First-principles data

## Hf6ZrTi2 [P6/mmm]
r²SCAN results
mean Bader charge (Hf): -0.27 e
mean Bader charge (Zr): 0.99 e
mean Bader charge (Ti): 0.30 e

## VCrS3 [#148]
r²SCAN results
mean spins with what they induce (Cr): 3 μB
mean spins with what they induce (V): 2 μB

## (1 0 0) Zn3Mg2S5 surface [#44], d_slab = 3.9 Å
HSE results
surface electron affinity: 2.8 eV

## Cu2CdSiTe2Se2 [Fmm2]
r²SCAN+rVV10 results
bulk over shear modulus: 2.59
longitudinal sound speed: 4.06 km/s
transverse sound speed: 2.05 km/s
mean sound speed: 2.30 km/s
Debye temperature: 235 K
minimum lattice thermal conductivity: 0.53 W/(m K)